According to vdW-DF2, molybdic anhydride-II has a volume of the unit cell of 110.3 Å³ and a number of atoms in the cell of 8.
At the DFT (r2SCAN) level, Fe<sub>4</sub>Ni<sub>3</sub> (space group I4/mmm) shows a cell volume (14 atoms) of 157.6 Å³ and a volume per atom of 11.26 Å³.
At the hybrid DFT (HSE06) level, Cs<sub>3</sub>Na<sub>2</sub>P<sub>2</sub>Rb (space group P3m1) (remark: doubtful: it relaxed to a cell whose proportions differ from the given one's by over 8%) shows a unit cell volume of 322.2 Å³ and a number of formula units Z of 1.
At the rigid-ion Morse (force field) level, SrTiO3 (space group P63/mmc) shows a conventional cell volume of 377.3 Å³ and a number of atoms in the cell of 30.
At the SCAN level, LaPt (space group Cmcm) shows a cell volume (8 atoms) of 199.2 Å³.
At the DFT (PBE) level, AsGa<sub>4</sub>P<sub>3</sub> (space group Pmm2) shows a unit cell volume of 171.8 Å³ and a number of formula units Z of 1.
At the DFT (PBEsol) level, Ge<sub>2</sub>PbSeTe<sub>2</sub> (space group P1) shows a unit cell volume of 330.6 Å³ and a number of atoms in the cell of 12.
At the DFT-LDA level, CuAu-ordered GaSb<sub>0.5</sub>As<sub>0.5</sub> shows a conventional cell volume of 99.78 Å³ and a number of atoms in the cell of 4.
At the DFT (r2SCAN) level, Cu<sub>3</sub>PdSb (space group P4/nmm) shows a unit-cell volume of 148.0 Å³ and a number of formula units Z of 2.
According to r2SCAN+rVV10, AlMgSb (space group P-3m1) has a volume of the unit cell (Z = 26) of 1937 Å³ and a volume per atom of 24.83 Å³.
At the r2SCAN+rVV10 level, Al<sub>2</sub>Co<sub>3</sub>Zr (space group P4/mmm) shows a unit cell volume of 75.95 Å³, a number of formula units Z of 1 and a volume per atom of 12.66 Å³.
At the DFT (r2SCAN) level, Se<sub>4</sub>Ta<sub>3</sub> (space group P6<sub>3</sub>/m) shows a unit cell volume of 305.1 Å³ and a number of atoms in the cell of 14.
At the SCAN+rVV10 level, AlLi<sub>2</sub>Rh (space group F-43m) shows a conventional cell volume (Z = 4) of 206.8 Å³.
At the DFT (PBEsol) level, KLuS<sub>2</sub> (potassium lutetium sulfide) (space group P-3m1) shows a unit cell volume (4 atoms) of 97.18 Å³ and a volume per atom of 24.29 Å³.
At the MACE-MPA-0 (machine-learned potential) level, AgCo<sub>3</sub>Cu<sub>2</sub> (space group P3m1) shows a volume of the unit cell of 75.77 Å³ and a number of atoms in the cell of 6.
At the DFT (PBEsol) level, Pt<sub>4</sub>V (space group I4/m) shows a unit cell volume of 145.3 Å³ and a number of atoms in the cell of 10.
At the B3LYP level, Al<sub>11</sub>Cu<sub>12</sub>S<sub>12</sub>Te<sub>12</sub>Tl (space group P1) shows a unit cell volume of 1164 Å³ and a number of formula units Z of 1.
According to MACE-MPA-0 (machine-learned potential), Hf<sub>5</sub>Te<sub>4</sub> (space group I4/m) has a unit cell volume of 443.6 Å³ and a number of formula units Z of 2.
According to DFT (PBEsol), MgAs2 (space group I4122) has a volume of the conventional unit cell (Z = 4) of 284.5 Å³.
According to PET-OMat-S (machine-learned potential), Nb4Zn2AgAl6Si3 (space group Pmm2) has a volume of the unit cell (16 atoms) of 252.2 Å³.
At the DFT (r2SCAN) level, Au<sub>2</sub>Ho<sub>2</sub>Sn (space group P4<sub>2</sub>/mnm) shows a unit-cell volume (20 atoms) of 456.2 Å³.
At the DFT-LDA level, HoPt<sub>3</sub> (space group Pm-3m) shows a cell volume V (Z = 1) of 64.68 Å³.
According to AM05, As<sub>3</sub>Sb (space group R3m) has a volume of the unit cell (hexagonal axes) of 287.6 Å³ and a number of atoms in the cell of 12.
According to DFT-LDA, Ge6SSeTe4 (space group Cm) has a volume of the conventional unit cell (Z = 2) of 651.1 Å³.
According to r2SCAN+rVV10, InSnNb2S4 (space group P3m1) has a unit-cell volume (8 atoms) of 166.7 Å³ and a volume per atom of 20.84 Å³.
According to DFT (r2SCAN), CaK<sub>4</sub>Se<sub>2</sub>SnTe<sub>2</sub> (space group Pm) has a volume of the unit cell of 412.0 Å³ and a number of formula units Z of 1.
At the r2SCAN+rVV10 level, Cs<sub>3</sub>KNp<sub>2</sub>Se<sub>6</sub> (space group C2/m) shows a conventional cell volume of 829.0 Å³, a number of formula units Z of 2 and a volume per atom of 34.54 Å³.
According to PET-OMAD-S+D3(BJ) (machine-learned potential), HfS<sub>4</sub>Sn (space group C2/c) has a conventional cell volume of 501.8 Å³ and a number of formula units Z of 4.
According to MACE-MPA-0+D3(BJ) (machine-learned potential), alpha-O<sub>8</sub>P<sub>2</sub>Sr<sub>3</sub> (space group R-3m) has a unit cell volume (hexagonal axes) of 502.6 Å³, a number of atoms in the cell of 39 and a volume per atom of 12.89 Å³.
According to PET-OMat-S (machine-learned potential), β-quicksilver (remark: doubtful: it relaxed to a cell whose proportions differ from the given one's by over 8%) has a unit cell volume (2 atoms) of 60.30 Å³ and a volume per atom of 30.15 Å³.
At the r2SCAN+rVV10 level, In2TaCl6 (space group I4/mmm) shows a cell volume (Z = 2) of 473.9 Å³.
According to r2SCAN+U, Na3CoO3 (space group No. 2) has a unit cell volume (Z = 2) of 190.1 Å³.